Task: estimate the r2SCAN+rVV10 result for CuAlS2 (P3m1).
Answer: calculated direct gap E_g^dir 1.91 eV
In experiments on CuAlS2 (chalcopyrite, I-42d), the band gap is 3.5 eV (298 K).